DFT results

1. Mn4NiO8 (C2/m, #12): r²SCAN+U energy above the convex hull 118 meV per atom, density of states at the Fermi level 0.31 per eV per atom, γ_band 9.6 mJ/(mol K²), theoretical density 4.76 g/cc
2. Sc3Zr3MnTe2 (P-62m): r2SCAN energy above the convex hull 19 meV per atom, crystal binding energy relative to isolated atoms 4.72 eV per atom, density of states at the Fermi level 0.63 per eV per atom, γ_band 13.41 mJ/(mol K²), theoretical density 5.95 g/cc, ΔHf (incl. SOC) -0.614 eV per atom
3. Sc6MnGa5 (Immm): r2SCAN energy above the convex hull 65 meV per atom, crystal binding energy relative to isolated atoms 4.02 eV per atom, density of states at the Fermi level 0.67 per eV per atom, γ_band 19.0 mJ/(mol K²), theoretical density 4.97 g/cc
4. IrCoHf (Imma, #74): r2SCAN energy above the convex hull 89 meV per atom, crystal binding energy relative to isolated atoms 6.68 eV per atom, density of states at the Fermi level 0.47 per eV per atom, γ_band 3.30 mJ/(mol K²), theoretical density 15.59 g/cc, ΔHf (incl. SOC) -0.628 eV per atom
5. SnNi2Tb2 (Immm, #71): r2SCAN (remark: 4f levels left out) energy above the convex hull 12 meV per atom, density of states at the Fermi level 0.63 per eV per atom, γ_band 7.45 mJ/(mol K²), theoretical density 9.29 g/cc, ΔHf (incl. SOC) -0.603 eV per atom
6. Au3Cr (Pmmn, #59): r2SCAN energy above the convex hull 6 meV per atom, crystal binding energy relative to isolated atoms 3.52 eV per atom, density of states at the Fermi level 0.27 per eV per atom, γ_band 2.56 mJ/(mol K²), theoretical density 15.68 g/cc, ΔHf (incl. SOC) -0.095 eV per atom
7. Th4YS5 (I4/m, #87): r2SCAN energy above the convex hull 14 meV per atom, crystal binding energy relative to isolated atoms 6.34 eV per atom, density of states at the Fermi level 0.55 per eV per atom, γ_band 12.9 mJ/(mol K²), theoretical density 8.50 g/cc, ΔHf (incl. SOC) -2.059 eV per atom
8. GaHfCo2 (P4/mmm, #123): r2SCAN energy above the convex hull 144 meV per atom, crystal binding energy relative to isolated atoms 4.98 eV per atom, density of states at the Fermi level 0.28 per eV per atom, γ_band 2.60 mJ/(mol K²), theoretical density 11.18 g/cc, ΔHf (incl. SOC) -0.319 eV per atom
9. Pd2LuSi2 (I4/mmm, #139): r2SCAN energy above the convex hull 0.0 meV per atom, crystal binding energy relative to isolated atoms 5.28 eV per atom, density of states at the Fermi level 0.42 per eV per atom, γ_band 4.95 mJ/(mol K²), theoretical density 8.93 g/cc
10. Pt3PdY4 (Pm, #6): r2SCAN energy above the convex hull 0.0 meV per atom, crystal binding energy relative to isolated atoms 5.95 eV per atom, density of states at the Fermi level 0.58 per eV per atom, γ_band 11.04 mJ/(mol K²), theoretical density 9.84 g/cc, ΔHf (incl. SOC) -1.227 eV per atom
11. Y3As2Te (P-3m1, #164): r²SCAN+rVV10 energy above the convex hull 1 meV per atom, crystal binding energy relative to isolated atoms 5.42 eV per atom, density of states at the Fermi level 0.23 per eV per atom, γ_band 3.18 mJ/(mol K²), theoretical density 5.81 g/cc, ΔHf (incl. SOC) -1.808 eV per atom
12. CuTa2Se6 (C2/m): r²SCAN+rVV10 energy above the convex hull 62 meV per atom, crystal binding energy relative to isolated atoms 4.78 eV per atom, density of states at the Fermi level 0.45 per eV per atom, γ_band 9.63 mJ/(mol K²), theoretical density 7.46 g/cc, ΔHf (incl. SOC) -0.667 eV per atom